P4/mmm NbIr(101) on a R3m NiS(10-11) substrate was studied in r²SCAN+rVV10, where its shortest nearest-neighbor distance across the interface equals 2.32 Å.
Within r²SCAN+rVV10, Im-3m Mo(110) on a P4_2/m La2Pd2O5(100) substrate is found to have a shortest nearest-neighbor distance across the interface of 1.91 Å and a potential step due to the interface dipole of 0.75 eV.
P6_3/mcm Zr5Al3C(10-10) on a F-43m GaAs(110) substrate was studied in r²SCAN+rVV10, where its shortest nearest-neighbor distance across the interface equals 2.50 Å and its potential step due to the interface dipole equals 0.225 eV.
P6_3/mmc Hf(0001) on a P6_3/mmc Li3P(10-10) substrate, lattice match 2 was studied in r²SCAN+rVV10, where its shortest nearest-neighbor distance across the interface equals 2.67 Å and its potential step due to the interface dipole equals 2.61 eV.
Pnma NiSi(001) on a P6_3/mmc WS2(0001) substrate was studied in r²SCAN+rVV10, where its shortest nearest-neighbor distance across the interface equals 2.33 Å and its potential step due to the interface dipole equals 0.147 eV.
Within r²SCAN+rVV10, I-43d Bi4Si3O12(100) on a Pm-3m CsHgF3(100) substrate is found to have a shortest nearest-neighbor distance across the interface of 2.00 Å.
Fm-3m YB12(111) on a R-3c Al2O3(01-12) substrate was studied in r²SCAN+rVV10, where its shortest nearest-neighbor distance across the interface equals 1.47 Å.
I4/m Zr5Te4(110) on a P-3m1 Mg3Sb2(0001) substrate was studied in r²SCAN+rVV10, where its shortest nearest-neighbor distance across the interface equals 2.85 Å and its potential step due to the interface dipole equals 0.28 eV.